crystal & space group & method & result \\
\hline
tetragonal Ni6Ga4AlIn & I4/mmm & optB86b-vdW & unit cell volume (24 atoms) 303.3 Å³ \\
tetragonal HfInN2 & P4/mmm & hybrid DFT (HSE06) & unit cell volume (Z = 1) 49.28 Å³ \\
trigonal Rb2Ba4S5 & P-3m1 & r2SCAN+rVV10 & unit cell volume (11 atoms) 368.1 Å³ \\
rock-salt PbSe & - & PET-OMAD-S (machine-learned potential) & unit cell volume 227.5 Å³; number of atoms in the cell 8; volume per atom 28.44 Å³ \\
Li2CaO2 & P-3m1 & hybrid DFT (HSE06) & unit cell volume (Z = 1) 52.00 Å³ \\
CaBi2S4 & R-3m & HSE06+D3 & unit cell volume (hexagonal axes, 21 atoms) 509.2 Å³; volume per atom 24.25 Å³ \\
tetragonal Rb2VF6 & I4/mmm & DFT (r2SCAN) & unit cell volume (Z = 2) 310.0 Å³ \\
rhombohedral LaHCl2 & R3m & optB88-vdW & unit cell volume (hexagonal axes, 12 atoms) 270.7 Å³; volume per atom 22.56 Å³ \\
NbPt & P4/mmm & DFT-PBEsol & unit cell volume (Z = 1) 31.68 Å³ \\
hexagonal WSSe & P-6m2 & DFT (LDA) & unit cell volume 109.5 Å³; number of atoms in the cell 6 \\
tetragonal Be4AsTe3 & I-42m & r2SCAN+rVV10 & unit cell volume 332.8 Å³; number of atoms in the cell 16; volume per atom 20.80 Å³ \\
ZnAl2SnN4 & Pm & DFT (LDA) & unit cell volume 92.50 Å³; number of atoms in the cell 8 \\
monoclinic MgZn3Cd2S2Se4 & Cm & DFT (r2SCAN) & unit cell volume (Z = 2) 577.7 Å³ \\
tetragonal Ti2VSn & P4/mmm & DFT (r2SCAN) & unit cell volume 67.63 Å³; number of formula units Z 1 \\
AlBNP & Pmm2 & DFT (LDA) & unit cell volume 43.61 Å³; number of atoms in the cell 4 \\
scheelite-type YAsO4 & - & DFT (r2SCAN) & unit cell volume (24 atoms) 280.8 Å³ \\